Calculated properties

[r2SCAN] In2Al4As5Sb (P3m1), Sn substituting for Al (site 2 of 4), 1 in 16: cell length a = 4.186 Å, lattice constant c = 20.65 Å, mean distance between the dopant and its 4 nearest neighbours = 2.689 Å, volume change per atom = 1.501 %
[WC] Ca3PClIBr (Pmmm, No. 47): K_0 = 39 GPa
[r2SCAN] double perovskite Cs2NaBiF6: phonon contribution to the Helmholtz free energy (T = 50 K) = 28 meV atom⁻¹, phonon contribution to the Helmholtz free energy (T = 100 K) = 22 meV atom⁻¹, phonon contribution to the Helmholtz free energy (T = 200 K) = -2 meV atom⁻¹, phonon contribution to the Helmholtz free energy (T = 298 K) = -36 meV atom⁻¹, phonon contribution to the Helmholtz free energy (T = 600 K) = -186 meV atom⁻¹, phonon contribution to the Helmholtz free energy (T = 1000 K) = -443 meV atom⁻¹
[HSE06 with spin-orbit coupling where it matters, at 300 K] BeCdGe2As4 (I-4, No. 82): m*_DOS,e (HSE06) = 0.36 m_e